Simulation summary

formula & space group & system & method & remark & result & measured \\
\hline
Rh3Pt7 & C2/m & - & r2SCAN & - & shear modulus 94.6 GPa; Young's modulus 251 GPa; Poisson ratio 0.33; density 18.6 g/cm³; hydrostatic bulk modulus 242 GPa; universal anisotropy index 0.46 & - \\
ordered Ba0.25Sr0.75Mg2 & R3m & - & r2SCAN & - & permittivity at 633 nm (ε1) -12; permittivity at 633 nm (ε2) 6.8 & - \\
Na15Zr8ClO24 & Cm & - & HSE06 & - & calculated band gap 4.79 eV & - \\
Li2Ba2BiSb & Imma & biaxial ε_∥ = +2%, (001) plane & PBEsol & doubtful: the gap is so narrow that the bands may be inverted & mean electron mass 0.55 electron masses & - \\
Gd2Ir2Be & Immm & - & r2SCAN & - & quadrupole coupling size (Be) 0.954 MHz; highest NQR line (Be) 0.491 MHz & - \\
CoRuTe4 & P2_1/c & - & r2SCAN & - & magnetisation 0.084 T; spin polarisation at Fermi level 90 % & - \\
CaCdPb & P-62m & - & r²SCAN with spin–orbit coupling & The undoped crystal's own electrons and holes change the coefficient by 10 μV/K or more up to 10²⁰ per cm³ at 300 K, up to 10²¹ at 600 K and up to 10²¹ at 900 K, and the second set's often at heavier doping and lower temperature too. Those values, of which some even have their sign reversed, hang on the overlap, and on giving electrons and holes the same relaxation time. r2SCAN can close a real gap. HSE06 gives these bands no gap & undoped conductivity over relaxation time (a, 300 K) 110 ×10¹⁸ per Ω m s; undoped conductivity over relaxation time (a, 600 K) 100 ×10¹⁸ per Ω m s; undoped conductivity over relaxation time (a, 900 K) 100 ×10¹⁸ per Ω m s; undoped conductivity over relaxation time (c, 300 K) 82 ×10¹⁸ per Ω m s; undoped conductivity over relaxation time (c, 600 K) 85 ×10¹⁸ per Ω m s; undoped conductivity over relaxation time (c, 900 K) 90 ×10¹⁸ per Ω m s & - \\
Cd2ScSbO6 & R3 & - & r2SCAN & - & field gradient Vzz (Sc) 0.33 ×10²¹ V/m²; field gradient's asymmetry (Sc) 0.00; quadrupole coupling size (Sc) 1.75 MHz; highest NQR line (Sc) 0.374 MHz; field gradient Vzz (Sb) 0.38 ×10²¹ V/m²; field gradient's asymmetry (Sb) 0.00 & - \\
ordered Hf0.5Zr0.5Ag3 & Pmm2 & - & r2SCAN & - & resistivity times mean free path along worst axis 20.4 ×10⁻¹⁶ Ω m² & - \\
Zr2Ti3NbN6 & Pm & - & r2SCAN & - & density of states within about 0.4 eV of the Fermi level 0.388 states/eV per atom & - \\
C8H10N2O4 & P-1 & - & r²SCAN+rVV10 & - & energy of formation -0.42 eV per atom & - \\
TbCuS2 (010) surface & P2_1/c & terminated by Tb over S & r2SCAN & 4f levels left out & tensile surface stress averaged over directions -1.1 N/m & - \\
B2 ScZn & Pm-3m & - & MS0 & - & density of states within about 0.4 eV of the Fermi level 0.730 states/eV per atom & - \\
RbCeMgCl6 & P-31c & - & r²SCAN+U & - & energy above hull 36 meV/atom; density 2.60 g/cm³ & - \\
WPtS2Se2 & C2/m & - & LDA & - & volume 19.1 Å³ per atom & - \\
SrFeO2Cl & C2/m & - & r²SCAN+U & - & energy of formation -2.37 eV per atom & - \\
Dy10TiSi9O34 & Cm & - & r2SCAN & - & shear modulus 57 GPa; Young's modulus 152 GPa & - \\
Ba2Ac2Mn4O11 & Cmmm & - & r²SCAN+U & - & Neel temperature 211 K; mean field temperature 362 K; Curie Weiss temperature 302 K; magnon bandwidth 88 meV; fastest magnon speed 5.4 km/s; slowest magnon speed 2.6 km/s & - \\
skutterudite RhSb3 & - & - & r²SCAN+rVV10 & - & density 7.77 g/cm³; energy above competing phases -53 meV/atom; cohesive energy 3.96 eV/atom; states at Fermi level 0.00 per eV per atom & density = 7.9 g/cm³ (skutterudite, 298 K, X-ray density) \\
CuBS2 & I-42d & - & r2SCAN & - & field gradient Vzz (Cu) 3.34 ×10²¹ V/m²; field gradient's asymmetry (Cu) 0.00; quadrupole coupling size (Cu) 17.8 MHz; highest NQR line (Cu) 8.88 MHz; field gradient Vzz (B) 0.014 ×10²¹ V/m²; field gradient's asymmetry (B) 0.00 & - \\
melt-quenched amorphous zirconium tantalum niobium oxide (Zr0.61Ta0.33Nb0.06O2.195) & - & - & r²SCAN+rVV10 & a learned potential made the glass & Cahill-Pohl minimum thermal conductivity at 300 K 0.93 W/(m K); Cahill-Pohl minimum thermal conductivity at high temperature 1.0 W/(m K); longitudinal speed of sound 4.93 km/s; transverse speed of sound 2.65 km/s & - \\
Ag2BeSnS4 & I-4 & Be on Sn's site, in the growth that favours it most & r²SCAN with HSE06 band edges & further charges may be stable & formation energy with Fermi level at valence band top (charge -2) 3.58 eV & - \\
β-SrHfS3 & - & point defect F_S, 4c site (0.48, 0.25, 0.59) & r²SCAN with HSE06 band edges & - & transition level above valence band (+1/0) 2.32 eV; transition level below conduction band (+1/0) 0.00 eV & - \\
rutile PdO2 & - & - & HSE06 & - & electron mass in the lightest direction 0.18 m_e; electron mass in the heaviest direction 0.43 m_e; electron density of states mass 0.24 m_e; effective density of conduction states at 300 K 2.9e+18 per cm³; hole mass 2.1 m_e; hole mass in the lightest direction 1.4 m_e & - \\